First-principles data

Within rev-vdW-DF2, monoclinic Li2YScI8 in C2/m, no. 12 (remark: doubtful: it includes the strain energy of another functional's geometry) is found to have a formation energy referenced to the P2/m phases of LiYI4 and LiScI4 of 1.671 meV atom⁻¹.